α-sodium tetrahydroborate in F-43m, no. 216 by WC -> cell volume 213.7 Å³, number of formula units Z 4
orthorhombic LaRh in Cmcm, no. 63 by r2SCAN0 -> cell volume 188.1 Å³, number of formula units Z 4
pyrite-type CdSe2 in Pa-3 by HSE06 -> cell volume (Z = 4) 298.3 Å³
tetragonal GeTiO3 in P4mm, no. 99 by OFR2 -> cell volume 61.75 Å³, number of atoms in the cell 5
orthorhombic ZnCd2Se3 in I212121, no. 24 by optPBE-vdW -> cell volume 600.1 Å³, number of atoms in the cell 24, volume per atom 25.00 Å³
tetragonal Ag6InSi in P4/mmm, no. 123 by r2SCAN -> cell volume (Z = 1) 140.2 Å³, volume per atom 17.52 Å³
trigonal WSn3Se8 in P3m1, no. 156 by r2SCAN+rVV10 -> cell volume (12 atoms) 301.1 Å³
NiSn3(PO4)4 in Pm by r2SCAN+U -> cell volume (Z = 1) 301.2 Å³